First-principles data

Pb2AlTaO6 (space group Fm-3m) (at 3 GPa) was studied in HSE06 hybrid DFT (remark: without LO-TO splitting), where its top zone-centre optical mode equals 866 1/cm. GeBiTe2Se (space group C2) (-0.5% isotropic strain within the (001) plane) was studied in r2SCAN+D3(BJ) (remark: without LO-TO splitting), where its top zone-centre optical mode equals 300 1/cm. CaLaS2F (space group P4/nmm) was studied in DFT (PBEsol) (remark: without LO-TO splitting), where its top zone-centre optical mode equals 358 1/cm. Within DFT (PBEsol), ZrSi5N8 (space group F-43m) (remark: without LO-TO splitting) is found to have a top zone-centre optical mode of 1051 1/cm.